{"compound": "RhGa2Al6", "space_group": "P-62m", "method": "DFT-r2SCAN", "unit cell volume (Z = 1) [Å³]": 146.0, "volume per atom [Å³]": 16.22}